When Sr2OsO5(OH) in P1 is calculated with r2SCAN, the conventional cell volume is 132.7 Å³ and the number of atoms in the cell is 10.

When TaNb2VN4 in P-6m2 is calculated with PBEsol, the volume of the conventional unit cell is 80.99 Å³ and the number of formula units Z is 1.

We ran PBE+U on Li2Cr6AgO12 in P-3 and found that its cell volume V is 211.7 Å³ and its number of formula units Z is 1.

We ran HSE06 on TaIrAl in Imma and found that its unit cell volume is 182.3 Å³ and its number of atoms in the cell is 12.